First-principles data

compound	symmetry	theory	result
o-Fe3B	-	PBE	cell volume 156.8 Å³; number of atoms in the cell 16
Ag2BaSe2	#164	r²SCAN+rVV10	cell volume V (Z = 1) 130.9 Å³
In4GaB3Al2Sb10	#5	PET-OMat-S (machine-learned potential)	volume of the conventional unit cell (Z = 2) 1136 Å³; volume per atom 28.39 Å³
Pd4Tc2N	#166	r2SCAN	unit cell volume (hexagonal axes, Z = 3) 278.7 Å³
Al2MgSe2S2	#166	r2SCAN	unit cell volume (hexagonal axes) 473.1 Å³; number of formula units Z 3
HgBa2Na2Po2Te	#166	r²SCAN+rVV10	volume of the conventional unit cell (hexagonal axes) 866.6 Å³; number of atoms in the cell 24
Cs3SrAs2O8	#12	r2SCAN	unit cell volume (28 atoms) 550.5 Å³
TiMgLi2O4	#119	rigid-ion Morse (force field)	unit cell volume 148.8 Å³; number of formula units Z 2